DFT results

Within r2SCAN+U, Li6Ni5Al8O20 [Cm] is found to have a total magnetic moment of 0.00 μB per formula unit.
Within r2SCAN+rVV10, Ba4AsSe3 [I4/mmm] (remark: the magnetic order is undecided) is found to have a total magnetic moment of 0.00 μB per formula unit.
Mn4Co3Pd [P4/mmm] was studied in DFT (LDA) (remark: doubtful: it relaxed to a cell whose proportions differ from the given one's by over 8%; another spin order may be lower), where its total magnetic moment equals 14.56 μB per formula unit.
Ta4C2PS2 [P63/mmc] was studied in r2SCAN+rVV10, where its total magnetic moment equals 0.00 μB per formula unit.
Ti2CoRuPt2Al2 [C222] was studied in HISS (remark: another spin order may be lower), where its total magnetic moment equals 2.11 μB per formula unit.
CaIr4Zn2Ge2 [Immm] was studied in DFT (r2SCAN), where its total magnetic moment equals 0.00 μB per formula unit.
Within DFT (r2SCAN), W2NiCu [I-4m2] is found to have a total magnetic moment of 0.7 μB per formula unit.
Within DFT-PBE, EuCo2Os2B4 [P-4] is found to have a total magnetic moment of 0.00 μB per formula unit.
La2FeCrO6 [P2_1/c] was studied in r2SCAN+U, where its total magnetic moment equals 0.00 μB per formula unit.
lacunar spinel GaV4Se8 [F-43m] was studied in HSE06+D3, where its total magnetic moment equals 7.00 μB per formula unit.
Within DFT (r2SCAN), PbMn3O6 [R3] is found to have a total magnetic moment of 5.0 μB per formula unit.
Within DFT (r2SCAN), Ba3In4O9 [R32] is found to have a total magnetic moment of 0.00 μB per formula unit.
TiNiAs [P4/nmm] was studied in r2SCAN+rVV10, where its total magnetic moment equals 0.00 μB per formula unit.
Within DFT (r2SCAN), Sr2RuH6 [Fm-3m] is found to have a total magnetic moment of 0.00 μB per formula unit.
Within DFT-PBE, CeBC3 [Cmmm] is found to have a total magnetic moment of 0.00 μB per formula unit.
Ca2ZnO3 [Cmc2_1] was studied in DFT (r2SCAN), where its total magnetic moment equals 0.00 μB per formula unit.
Within r2SCAN+rVV10, CsBeCl3 [R3m] is found to have a total magnetic moment of 0.00 μB per formula unit.
Tm2Pd2In [P4/mbm] was studied in DFT (r2SCAN) (remark: 4f moments left out), where its total magnetic moment equals 0.00 μB per formula unit.
MgHgSi2As4 [I-4] was studied in DFT (r2SCAN), where its total magnetic moment equals 0.00 μB per formula unit.
Within DFT (r2SCAN), CaPdF5 [C2/c] is found to have a total magnetic moment of 0.00 μB per formula unit.
Within DFT (LDA), LaAsO [Cmcm] is found to have a total magnetic moment of 0.00 μB per formula unit.
CeGeO4 (cerium(IV) germanate) [I4_1/amd] was studied in hybrid DFT (HSE06), where its total magnetic moment equals 0.00 μB per formula unit.
MnV5B8 [C2] was studied in DFT (r2SCAN) (remark: another spin order may be lower), where its total magnetic moment equals 2.41 μB per formula unit.
MgSn2P2 [P-3m1] was studied in r2SCAN+rVV10, where its total magnetic moment equals 0.00 μB per formula unit.
AgCr2Ga3O8 [Pmna] was studied in DFT (r2SCAN) (remark: another spin order may be lower), where its total magnetic moment equals 5.99 μB per formula unit.
AuGeTe [Pmn2_1] was studied in DFT (LDA), where its total magnetic moment equals 0.00 μB per formula unit.
Within DFT (r2SCAN), Li2CoOSe [Pmma] is found to have a total magnetic moment of 0.00 μB per formula unit.
FeIr4In3 [P4/mmm] was studied in hybrid DFT (HSE06) (remark: another spin order may be lower), where its total magnetic moment equals 4.71 μB per formula unit.
Zr6MnRu3Ga2O2 [R-3m] was studied in DFT (r2SCAN), where its total magnetic moment equals 0.00 μB per formula unit.
Within DFT (r2SCAN), BeAl2O4 (beryllium aluminium oxide) [Pnma] is found to have a total magnetic moment of 0.00 μB per formula unit.
Y2CoIr2Au [C2/m] was studied in DFT (LDA) (remark: another spin order may be lower), where its total magnetic moment equals 1.45 μB per formula unit.
Mg2In2Te5 [C2] was studied in r2SCAN+rVV10, where its total magnetic moment equals 0.00 μB per formula unit.